Formula & Symmetry & Case & Theory & Remark & Result & measured \\
\hline
BaMgAgBi & No. 216 & - & TM & - & DOS within ~0.2 eV of E$_{F}$ 0.215 states/eV per atom; mean Fermi velocity ⟨v$_{F}$⟩ 5.204 10⁵ m/s & - \\
potassium hexachloroniobate(IV) (K$_{2}$NbCl$_{6}$) & No. 128 & - & HSE06 & - & high-frequency dielectric constant 3.05; refractive index 1.75; linear birefringence 0.018; normal-incidence reflectance below the band gap 0.074; electronic contribution to the polarizability 23.0 Å³ per formula unit & - \\
Heusler Co2FeIn & Fm-3m & - & r2SCAN+SOC & - & net spin moment 1.4 μB per atom & - \\
Ca$_{2}$FeN$_{2}$ & No. 12 & - & r²SCAN & - & net spin moment 0.0 μB per atom & - \\
Ba$_{2}$TiMnO$_{6}$ & No. 225 & on the lattice of Ba2ZrMnO6 & PET-OMat-S (machine-learned potential) & - & lowest Γ-point phonon frequency excluding acoustic modes (imaginary reported as negative) -243.3 1/cm & - \\
BeSiP2 & I-42d & - & r²SCAN & - & r.m.s. amplitude of thermal vibration of Be along the c-axis at T = 298 K 0.085 Å; root-mean-square displacement of beryllium perpendicular to the c axis at 298 K 0.084 Å; r.m.s. amplitude of thermal vibration of Si along the c-axis at T = 298 K 0.070 Å; root-mean-square displacement of silicon perpendicular to the c axis at 298 K 0.071 Å; r.m.s. amplitude of thermal vibration of P along the c-axis at T = 298 K 0.071 Å; root-mean-square displacement of phosphorus perpendicular to the c axis at 298 K 0.070 Å & - \\
beryllium selenide (BeSe) & No. 164 & - & LDA & - & calculated electronic band gap 2.7 eV & BeSe (F-43m): band gap = 4.0 eV \\
YMg$_{11}$ & No. 141 & - & r²SCAN & - & mean Bader charge on yttrium atoms 1.40 e & - \\
Sc$_{2}$H$_{2}$ClBr$_{3}$ & No. 156 & - & HSE06+D3 & - & effective mass of electrons 1.52 m_0 & - \\
Ti$_{6}$AgSe$_{8}$ & No. 148 & - & HSE06 & - & volume per atom 22 A^3/atom & - \\
La$_{3}$ZnIn & No. 63 & - & r²SCAN & - & C11 69.3 GPa; C12 32.6 GPa; C13 20.6 GPa; C22 43.8 GPa; C23 31.8 GPa; C33 71.1 GPa & - \\
lanthanum oxyorthosilicate (La$_{2}$SiO$_{5}$) & No. 14 & oxygen monovacancy (VO), site 4e at 0.11 0.13 0.95 & r2SCAN with HSE06 band edges & further charges may be stable & zero-phonon transition energy for hole capture by the q = +1 defect 3.62 eV; relaxation energy for hole capture in charge state +1 0.96 eV; ⟨ħω⟩ (h⁺ capture, initial q = +1) 45 meV; lower bound on the electron–phonon coupling strength (Huang–Rhys S) for hole capture at defect charge +1 21.4; ΔE$_{b}$ (classical, nonradiative hole capture, q = +1) 1.82 eV; emission peak energy for radiative hole capture in charge state +1 2.65 eV & - \\
Eu$_{6}$Ag$_{16}$C & No. 229 & - & PBE+U & - & volume per atom 23 A^3/atom & - \\
Pu$_{2}$I$_{3}$F & No. 12 & - & r2SCAN+rVV10 & - & Pu spin moment magnitude (with SOC) 4.74 μB; spin contribution to the total magnetic moment with SOC 11.74 μB per formula unit & - \\
YScZn$_{6}$ & No. 123 & - & r²SCAN & - & product of resistivity and electron mean free path along the least favourable axis 13.7 ×10⁻¹⁶ Ω m² & - \\
Nb$_{12}$In$_{3}$Si & No. 47 & - & r²SCAN & - & unscreened plasma energy of the conduction electrons 3.06 eV; lowest bare plasma energy over all polarisations 2.88 eV; ħω of the lowest plasmon 18.92 eV; −ε′/ε″ (633 nm) 0.01; solar-weighted absorptance of an optically thick sample 38 %; daylight transmission at 10 nm thickness 19 % & - \\
NiSiF6 & R-3 & at 300 K & r2SCAN+U & - & 50% quantile of the κ$_{L}$-weighted phonon frequency distribution 73 1/cm; 90% quantile of the κ$_{L}$-weighted phonon frequency distribution 151 1/cm & - \\
Sr$_{3}$Bi$_{2}$S$_{4}$Te$_{2}$ & No. 166 & - & HSE06+D3(BJ) & - & enthalpy of formation -1.5 eV atom⁻¹ & - \\
Sr$_{3}$CoN$_{3}$ & No. 176 & - & r²SCAN & may be too low, without LO-TO splitting & ω$_{max}$ 634 1/cm & - \\
Tc$_{3}$Ge & No. 194 & - & r²SCAN & - & D$_{calc}$ 10.70 g/cm^3; formation energy with respect to competing phases 155 meV/atom; cohesion energy 5.61 eV atom⁻¹; density of states at the Fermi level 1.09 per eV per atom & - \\
Y$_{2}$MgCu$_{2}$ & No. 71 & - & r²SCAN & - & principal component of the electric field gradient at the copper site 4.00 ×10²¹ V/m²; quadrupole asymmetry parameter for copper 0.12; magnitude of C$_{Q}$(Cu) 21.3 MHz; highest-frequency Cu NQR line 10.7 MHz & - \\
PtTeCl$_{2}$ & No. 11 & bismuth substitutional on platinum (BiPt), 1 in 8 & PBEsol+SOC & - & net μ$_{spin}$ per cell 0.991 μB; max. atomic spin moment m$_{s}$ 0.304 μB; maximum absolute local orbital moment 0.021 μB & - \\
Al2Se2S & Cm & on the lattice of Ga2Se2S & MACE-MPA-0+D3(BJ) (machine-learned potential) & without LO-TO splitting & top zone-centre optical mode 427 1/cm & - \\
Y$_{2}$PtGa$_{3}$ & No. 8 & - & LDA & doubtful: it includes the strain energy of another functional's geometry & enthalpy of formation -0.9 eV atom⁻¹ & - \\
Pt2Au4Ga & I4/mmm & - & r²SCAN & - & net spin moment 0.0 μB per atom & - \\
K$_{2}$PbBe$_{2}$F$_{8}$ & No. 166 & - & r²SCAN & - & mean Bader charge on potassium atoms 0.90 e; mean Bader charge on lead atoms 1.66 e; mean Bader charge on beryllium atoms 1.78 e; mean Bader charge on fluorine atoms -0.88 e & - \\
C$_{5}$H$_{3}$Ag$_{2}$N$_{3}$O$_{5}$ & No. 14 & - & r2SCAN+rVV10 & - & number of electrons in occupied 4d states per Ag atom 9.9; DOS-weighted average of E − E$_{VBM}$ over occupied Ag 4d states -1.91 eV; number of electrons in occupied 2p states per C atom 2.2; DOS-weighted average of E − E$_{VBM}$ over occupied C 2p states -6.05 eV; number of electrons in occupied 2p states per O atom 4.6; DOS-weighted average of E − E$_{VBM}$ over occupied O 2p states -4.25 eV & - \\
HfZrAsP & No. 187 & - & r²SCAN & - & Fermi-level DOS including spin-orbit effects 0.25 per eV per atom & - \\
P42/nmc HfO2(100) on Ia-3 Lu2O3(110) & - & - & r2SCAN+rVV10 & - & ideal work of separation (W$_{sep}$) 3.47 J m⁻²; shortest interfacial contact distance 2.07 Å; interfacial dipole shift 0.899 eV & - \\
Y2Ni5Pt5 & Pmmm & - & r²SCAN & - & mean Bader charge on yttrium atoms 1.87 e; mean Bader charge on nickel atoms 0.05 e; mean Bader charge on platinum atoms -0.80 e & - \\
Ag$_{2}$AuZn$_{6}$ & No. 12 & - & r²SCAN & - & number of electrons in occupied 4d states per Ag atom 9.9; centre of gravity of the occupied Ag 4d states with respect to the Fermi energy -5.33 eV; number of electrons in occupied 5d states per Au atom 9.8; centre of gravity of the occupied Au 5d states with respect to the Fermi energy -5.03 eV; number of electrons in occupied 3d states per Zn atom 10; centre of gravity of the occupied Zn 3d states with respect to the Fermi energy -7.59 eV & - \\
Li2NpN2 & P-3m1 & - & HSE06 & - & calculated electronic band gap 2.2 eV & - \\